| Crystal | Space group | Method | Remark | Result |
|---|---|---|---|---|
| trigonal AgCo<sub>2</sub>Rh | P3m1 | SCAN | - | cell volume V 52.36 Å³; number of atoms in the cell 4 |
| trigonal C<sub>3</sub>HfSi<sub>2</sub> | P3m1 | SevenNet-l3i5 (machine-learned potential) | - | conventional cell volume 77.33 Å³; number of atoms in the cell 6 |
| Mg3Sc2Rh | P4/mmm | r2SCAN-L | - | cell volume V (6 atoms) 123.6 Å³ |
| tetragonal BaNa<sub>2</sub>Se<sub>4</sub>Si | I-42m | PBEsol | - | unit cell volume (Z = 2) 439.5 Å³ |
| monoclinic KLaO<sub>6</sub>Sn<sub>2</sub> | C2/m | PBEsol | - | conventional cell volume 371.5 Å³; number of formula units Z 2 |
| tetragonal Ag<sub>2</sub>Cl<sub>5</sub>FSn | I4mm | r²SCAN | doubtful: it relaxed to a cell whose proportions differ from the given one's by over 8% | conventional cell volume (Z = 2) 521.2 Å³ |
| RuTi | Pm-3m | LDA | - | unit cell volume (2 atoms) 27.59 Å³ |
| monoclinic ordered GaSe<sub>0.75</sub>S<sub>0.25</sub> | Cm | rev-vdW-DF2 | - | volume of the conventional unit cell 385.7 Å³; number of atoms in the cell 16 |
| chalcopyrite AlCuTe<sub>2</sub> | - | PBEsol | - | conventional cell volume 430.5 Å³; number of atoms in the cell 16 |
| RbScO2 | R-3m | r²SCAN | - | volume of the conventional unit cell (hexagonal axes) 175.8 Å³; number of formula units Z 3 |
| rhombohedral BiTe<sub>3</sub>Y | R3m | optB86b-vdW | - | volume of the unit cell (hexagonal axes) 511.4 Å³; number of formula units Z 3; volume per atom 34.09 Å³ |
| ScAlTe | P4/nmm | r²SCAN | - | unit cell volume (6 atoms) 138.3 Å³ |
| tetragonal Ga<sub>4</sub>Mg<sub>5</sub>Zn | P4/mmm | r²SCAN | - | unit cell volume 183.7 Å³; number of formula units Z 1; volume per atom 18.37 Å³ |
| monoclinic Mo<sub>9</sub>W<sub>2</sub> | C2/m | r²SCAN | - | unit cell volume (Z = 2) 345.0 Å³ |
| orthorhombic Fe<sub>2</sub>PdPt | Pmmm | PBE | - | cell volume 55.68 Å³; number of formula units Z 1 |
| V3W5 | Im-3m | HSE06 | - | volume of the conventional unit cell 235.3 Å³; number of atoms in the cell 16 |
| trigonal AlAs<sub>2</sub>B | P-3m1 | optB88-vdW | - | unit cell volume (4 atoms) 65.15 Å³ |
| orthorhombic C<sub>2</sub>Cr<sub>2</sub>Mo | Pnma | PBE | - | unit cell volume (20 atoms) 190.4 Å³ |
| GaAl2P3 | Immm | LDA | - | unit-cell volume 191.0 Å³; number of atoms in the cell 12 |
| SnGeO4 | F222 | revPBE+D3(BJ) | - | unit cell volume 299.9 Å³; number of formula units Z 4; volume per atom 12.49 Å³ |
| triclinic F<sub>5</sub>MoRbTe | P-1 | r2SCAN+U | - | cell volume V (16 atoms) 308.3 Å³ |
| cubic AuBiF<sub>6</sub> | Fm-3m | r2SCAN+rVV10 | - | cell volume V 643.0 Å³; number of atoms in the cell 32 |
| monoclinic Ga<sub>3</sub>H<sub>4</sub>InO<sub>8</sub> | Pm | r²SCAN | - | unit-cell volume 140.3 Å³; number of formula units Z 1; volume per atom 8.770 Å³ |
| tetragonal Cl<sub>2</sub>FRb | P4/mmm | r2SCAN+rVV10 | - | unit cell volume 104.4 Å³; number of formula units Z 1; volume per atom 26.10 Å³ |